Computed values

crystal & symmetry & system & method & result \\
\hline
La2Zn2AsSbO2 & P4mm & +0.8% biaxial strain in the (001) plane & r²SCAN & lowest optical phonon at the zone centre (negative if imaginary) 54.61 cm⁻¹ \\
ordered Ge$_{0.75}$Si$_{0.25}$ & Pmma & Pb-on-Ge substitution (site 3 of 3), 1/24 substitution & HSE06 & substitution energy 1.08 eV \\
Na2MgCoF7 & Imma & - & r2SCAN+U & energy above hull 6 meV/atom; density 3.25 g/cm³ \\
intermetallic CrFeAl$_{12}$ & Amm2 & - & r²SCAN & states at the Fermi level 0.27 per eV per atom \\
intermetallic NbW & P4/nmm & - & MS0 & volume 16.6 Å³/atom \\
AgPtIrO6 & P-31c & - & HSE06 & calculated band gap 0.00 eV \\
manganese cobalt arsenide MnCoAs$_{2}$ & Pmc2$_{1}$ & - & r²SCAN & bulk modulus 88 GPa \\
K2CdGeSe4 & I-4 & (100) surface, 3.8 Å film & r²SCAN & surface electron affinity 3.49 eV \\